Calculated properties

Formula, Symmetry, Method, Cell volume [Å³], Number of atoms in the cell, Volume per atom [Å³]
tetragonal ZrTi3VN5, I4mm, PBE, 201.0, 20, 10.05